{"formula": "cubic PuAl3", "sg": "Pm-3m", "case": "under biaxial strain of +3% in the (001) plane", "xc": "rVV10", "atomic volume [Å^3/atom]": 20.2}
{"formula": "non-crystalline Ta0.91Y0.09Ox", "xc": "r2SCAN+rVV10", "remark": "a learned potential made the glass", "density [g/cm3]": 7.241, "tensile modulus [GPa]": 88.681, "mean cation coordination number": 5.744, "avg. bond length [Å]": 1.998, "energy of formation ΔEf [eV atom⁻¹]": -3.092}
{"formula": "monoclinic C7H5ClO3", "sg": "P2_1/c", "xc": "r2SCAN+rVV10", "hull distance [meV per atom]": 192, "cohesion energy [eV atom⁻¹]": 5.16, "density [g/cm3]": 1.74}
{"formula": "tetragonal AcPaS4", "sg": "P4/mmm", "case": "T/K = 300", "xc": "r2SCAN+rVV10", "third- to second-order force ratio F3/F2 in percent at classical thermal displacements": 17, "percentage contribution of four-phonon processes to the scattering of heat-carrying phonons": 5, "percentage of κ_lat carried by phonon coherences": 5}
{"formula": "triclinic C14H26Cu2N4O10", "sg": "P-1", "xc": "r2SCAN+rVV10", "net magnetic moment μ [Bohr magnetons per atom]": 0.02}
{"formula": "hexagonal Sc2Nb2InC3", "sg": "P6_3/mmc", "xc": "PBEsol", "density [g/cm3]": 6.29, "energy relative to competing phases [meV per atom]": -37, "DOS at EF [per eV per atom]": 0.28}
{"formula": "La5B2N6", "sg": "C2/m", "xc": "r2SCAN", "Drude plasma energy ħΩ_p [eV]": 1.92, "rms electron group velocity at EF [×10⁵ m/s]": 4.87, "bulk resistivity × electron mean free path [×10⁻¹⁶ Ω m²]": 66.0, "minimum plasma frequency [eV]": 1.11, "Drude plasma energy (maximum over directions) [eV]": 2.62, "best-axis ρλ [×10⁻¹⁶ Ω m²]": 35.5}
{"formula": "cubic Ba2MnZrO6", "sg": "Fm-3m", "xc": "r2SCAN+U", "remark": "without LO-TO splitting", "top zone-centre optical mode [cm-1]": 742}
{"formula": "MgCdSe2", "sg": "Pmn21", "xc": "r2SCAN+rVV10", "electron effective mass [mₑ]": 0.16}
{"formula": "hexagonal MgPd6As4", "sg": "P-6m2", "xc": "r2SCAN", "ρλ figure of merit along the worst transport axis [×10⁻¹⁶ Ω m²]": 25.6}
{"formula": "SrMgSi2", "sg": "Pnma", "xc": "r2SCAN", "average imaginary part of the interband relative permittivity (800–2500 nm)": 15}
{"formula": "2H-MoSe2", "xc": "r2SCAN + spin-orbit coupling", "remark": "The undoped crystal's own electrons and holes change the coefficient by 10 μV/K or more up to 10¹⁸ per cm³ at 900 K, and the second set's often at heavier doping and lower temperature too. Those values hang on the gap, and on giving electrons and holes the same relaxation time. r2SCAN usually makes a gap too narrow. HSE06 gives these bands a gap of 1.37 eV", "Seebeck coefficient S of the undoped material at 600 K [μV/K]": -192, "Seebeck coefficient S of the undoped material at 900 K [μV/K]": -110}
{"formula": "TlCl(110)/rhombohedral Ga2O3(01-12) heterointerface", "xc": "r2SCAN+rVV10 with HSE06 band edges", "valence band offset Ev(TlCl) − Ev(Ga2O3) [eV]": 1.55, "conduction band offset Ec(TlCl) − Ec(Ga2O3) [eV]": -0.81}
{"formula": "tetragonal Li4PuO5", "sg": "I4/m", "xc": "r2SCAN shifted to the HSE06 gap", "direct optical absorption onset E_onset at 1 μm⁻¹ [eV]": 2.94, "calculated E_onset − Eg [eV]": 0.13, "direct optical absorption onset E_onset at 10 μm⁻¹ [eV]": 4.32, "absorption coefficient at 589 nm from direct transitions [per μm]": 0.00, "limiting efficiency of a 0.5-micrometre-thick solar cell based on the direct absorption spectrum [%]": 2.9}
{"formula": "CH3I", "sg": "Pnma", "xc": "r2SCAN+rVV10", "formation energy from the elements [eV atom⁻¹]": -0.11}
{"formula": "tetragonal Y3PdCu2", "sg": "P4/mmm", "xc": "PET-MAD-S 1.6 (machine-learned potential)", "lowest Γ-point phonon frequency excluding acoustic modes (imaginary reported as negative) [cm-1]": 61.61}
{"formula": "orthorhombic HfZrAs2Se2", "sg": "Imm2", "xc": "r2SCAN", "interband imaginary permittivity ε″ at 0.5 eV": 29, "interband imaginary permittivity ε″ at 0.75 eV": 13, "interband imaginary permittivity ε″ at 1 eV": 9.7, "interband imaginary permittivity ε″ at 1.25 eV": 9.7, "interband imaginary permittivity ε″ at 1.5 eV": 14, "interband imaginary permittivity ε″ at 2 eV": 13}
{"formula": "orthorhombic Sr4Pd3Ag", "sg": "Pmm2", "xc": "r2SCAN", "remark": "metallic, and in good metals electrons carry most of the heat", "K/G": 2.06, "longitudinal sound velocity vL [km/s]": 3.38, "transverse speed of sound [km/s]": 1.83, "mean acoustic wave velocity [km/s]": 2.05, "Debye temperature TD [K]": 200, "κL,min [W/(m K)]": 0.42}
{"formula": "rhombohedral K2Na2HgSb2", "sg": "R-3m", "xc": "r2SCAN+rVV10 shifted to the HSE06 gap", "calculated E_onset − Eg [eV]": 0.48, "direct optical absorption onset E_onset at 10 μm⁻¹ [eV]": 2.50, "absorption coefficient at 589 nm from direct transitions [per μm]": 3.0, "limiting efficiency of a 0.5-micrometre-thick solar cell based on the direct absorption spectrum [%]": 20.9}
{"formula": "BaIr", "sg": "R-3m", "xc": "r2SCAN+rVV10", "exfoliation energy (E_exf) [meV/Å²]": 32.3, "E_exfoliation [meV per atom]": 134, "exfoliation energy from a more stable stacking [meV/Å²]": 32.6, "monolayer DOS at EF [per eV per atom]": 0.81, "monolayer WF [eV]": 2.57}
{"formula": "triclinic V2Te2O7F2", "sg": "P-1", "xc": "r2SCAN+U+rVV10", "number of electrons in occupied 3d states per V atom": 3.0, "mean energy of the filled vanadium 3d states measured from the valence band edge [eV]": -3.16, "number of electrons in occupied 5s states per Te atom": 1.4, "mean energy of the filled tellurium 5s states measured from the valence band edge [eV]": -9.12, "number of electrons in occupied 5p states per Te atom": 1.7, "mean energy of the filled tellurium 5p states measured from the valence band edge [eV]": -5.65}
{"formula": "NaTl3Cu4Te2O12", "sg": "C2/m", "case": "at 300 K", "xc": "r2SCAN", "v_median of heat carriers along the axis of smallest κ [km/s]": 0.74, "median lifetime of phonons carrying heat along the worst-conducting direction [ps]": 1.2}
{"formula": "rhombohedral CuMgScS3", "sg": "R3m", "xc": "HSE06", "calculated minimum vertical gap between the valence and conduction bands [eV]": 2.30}
{"formula": "rhombohedral Cs2Cu3MnF12", "sg": "R-3m", "xc": "r2SCAN+U", "net magnetic moment μ [Bohr magnetons per atom]": 0.00}
{"formula": "P2WO8", "sg": "P-1", "case": "H substituting for O (site 4 of 6), 1 in 32", "xc": "rVV10", "remark": "doubtful: the cell isn't fully relaxed", "net μ_spin per cell [μ_B]": 0.331, "maximum atom-resolved spin moment [μ_B]": 0.067}
{"formula": "orthorhombic KAgO2", "sg": "Cmcm", "xc": "G0W0+BSE", "lowest direct exciton binding energy [eV]": 2.069, "E_opt (first bright exciton) [eV]": 2.780}
{"formula": "tetragonal Nb5Cr4Mn", "sg": "P4/mmm", "xc": "r2SCAN", "magnetic transition temperature (MFA) [K]": 598, "Curie–Weiss temperature [K]": 584}
{"formula": "monoclinic K3NaTl2Br6", "sg": "C2/m", "xc": "HSE06", "calculated band gap [eV]": 4.36}
{"formula": "Ru3Pt2Ni", "sg": "P3m1", "xc": "r2SCAN", "atomic volume [Å^3/atom]": 13.7}
{"formula": "Au2AgSb", "sg": "P4/mmm", "xc": "PBEsol", "formation energy from the elements [eV atom⁻¹]": 0.01}
{"formula": "tetragonal LaRuAsN", "sg": "P4/nmm", "xc": "r2SCAN", "remark": "metallic, and in good metals electrons carry most of the heat", "K/G": 1.96, "longitudinal sound velocity vL [km/s]": 5.74, "transverse speed of sound [km/s]": 3.16, "mean acoustic wave velocity [km/s]": 3.53, "Debye temperature TD [K]": 406, "κL,min [W/(m K)]": 1.0}
{"formula": "tetragonal BaAcMnO4", "sg": "I4mm", "xc": "r2SCAN+U", "average atomic basin volume of barium from Bader analysis [Å^3]": 21.9, "average atomic basin volume of manganese from Bader analysis [Å^3]": 7.8, "average atomic basin volume of actinium from Bader analysis [Å^3]": 21.4, "average atomic basin volume of oxygen from Bader analysis [Å^3]": 13.4}